First-principles data

crystal; space group; system; functional; remark; net spin magnetisation per cell [μ_B]; maximum atom-resolved spin moment [μ_B]
OsRuP₄; P2/m, no. 10; Mn_Ru, 1/8 substitution; LDA; -; 0.995; 0.948
MgRuPb₂O₆; C2/m, no. 12; Ga_Pb, 1/6 substitution; HSE06; -; 7; 1.666
sodium yttrium pyrophosphate; P2₁, no. 4; Zn_Na, 1/4 substitution; LDA+U; -; 1; 0.393
molybdenum trioxide; Pnna, no. 52; Fᵢ⁰, 32-atom supercell; r2SCAN; doubtful; 0.334; 0.045